We ran DFT (r2SCAN) on B2PN [No. 115] and found that its directional harmonic mean hole mass ⟨1/mh*⟩⁻¹ is 0.276 mₑ.